DFT results

orthorhombic Cr2Se2IBr (Pmm2) / r²SCAN+rVV10 / hole mass (along b): 0.099 m_e / hole mass (along a): 2.7 m_e / hole mass (along c): 4.3 m_e
Zn2GaAsO6 (C2/c) / r2SCAN / gap slope with pressure: 46.0 meV/GPa / calculated gap slope with log volume: -8.01 eV / calculated least direct gap slope with log volume: -7.36 eV / hydrostatic bulk modulus: 174 GPa
orthorhombic Ba2OI2 (Ibam) / r²SCAN+rVV10 and r²SCAN / electron Frohlich coupling: 2.81 / electron polaron binding: 72 meV / electron polaron mass: 0.94 m_e / mean longitudinal polar phonon: 25 meV
L12 TiCo3 (Pm-3m), Ir_Co, site fraction 1/24 / PBEsol / substitution energy: -0.55 eV
trigonal Pd2AuTe3 (P-3m1) / r2SCAN / electrons per atom (filled shells, Te 5p): 4.1 / band centre from the Fermi level (filled shells, Te 5p): -3.12 eV
tetragonal SrPdSn2Si (I4mm) / HSE06 / lowest optical phonon at the zone centre (negative if imaginary): 91.21 cm⁻¹
tetragonal ZnScO (I4/mmm) / r2SCAN / formation energy: -1.97 eV/atom
cubic PdCu7 (Fm-3m) / r2SCAN / calculated band gap: 0.00 eV
tetragonal CuCm2O4 (I4/mmm) / r²SCAN+U / states at the Fermi level: 0.14 per eV per atom
monoclinic Li2NiCo(PO4)2 (P21/m) / HSE06 / calculated band gap: 4.61 eV
triclinic Sb3AsN4O4 (P1) / LDA / formation energy: -0.06 eV/atom
tetragonal CuSbAs2 (I-42d) / r²SCAN+rVV10 / states at Fermi level with spin-orbit coupling: 0.09 per eV per atom